First-principles data

According to r2SCAN meta-GGA, AgAl3P2Te2 (P-4m2) (remark: without LO-TO splitting) has a highest Γ-point phonon frequency of 422 cm^-1.
At the r2SCAN meta-GGA level, Sc$_{4}$GaSe$_{2}$S (No. 10) shows an enthalpy of formation of -1.6 eV atom⁻¹.
According to HSE06 hybrid DFT, ScGe$_{2}$SbSe$_{5}$ (No. 8) has a calculated band gap E$_{g}$ of 1.1 eV.
At the r2SCAN meta-GGA level, Ca$_{2}$ScAg$_{3}$ (No. 123) shows a density of states within about 0.4 eV of the Fermi energy of 0.692 states/eV per atom.
At the r2SCAN meta-GGA level, Rh$_{3}$Ge$_{2}$ (No. 164) shows a Rh 4d projected DOS at the Fermi level (states/eV per Rh atom) of 0.33, a Ge 4s projected DOS at the Fermi level (states/eV per Ge atom) of 0.041 and a Ge 4p projected DOS at the Fermi level (states/eV per Ge atom) of 0.093.
According to r2SCAN meta-GGA, Na2CuP2O7 (C2/c) has a vibrational Helmholtz energy A$_{vib}$ at 50 K of 85 meV atom⁻¹, a vibrational Helmholtz energy A$_{vib}$ at 100 K of 83 meV atom⁻¹, a vibrational Helmholtz energy A$_{vib}$ at 200 K of 74 meV atom⁻¹, a vibrational Helmholtz energy A$_{vib}$ at 298 K of 59 meV atom⁻¹, a vibrational Helmholtz energy A$_{vib}$ at 600 K of -21 meV atom⁻¹ and a vibrational Helmholtz energy A$_{vib}$ at 1000 K of -180 meV atom⁻¹.
At the r2SCAN meta-GGA level, MgAg$_{6}$In (No. 38) shows an incompressibility of 91 GPa.
According to r²SCAN+rVV10, Sn (No. 12) has a density of states within about 0.2 eV of the Fermi energy of 0.042 states/eV per atom.